TiGeSi (space group C2/c), isolated Sb impurity by DFT-r2SCAN (remark: it replaces Si) => dissolution enthalpy under solute-saturated conditions 0.46 eV, solute relaxation volume 10.1 Å³ per solute atom
L10 MnPt, isolated Ru impurity by DFT-r2SCAN (remark: it replaces Pt) => dissolution enthalpy under solute-saturated conditions 0.01 eV, solute relaxation volume -2.5 Å³ per solute atom
AuCu3-type YTl3 (space group Pm-3m), isolated Cu impurity by DFT-r2SCAN (remark: it replaces Tl) => dissolution enthalpy under solute-saturated conditions 0.78 eV, solute relaxation volume -14.6 Å³ per solute atom
Ta4C3N (space group Pm-3m), isolated Al impurity by DFT-r2SCAN (remark: it replaces Ta) => dissolution enthalpy under solute-saturated conditions 1.36 eV, solute relaxation volume -2.9 Å³ per solute atom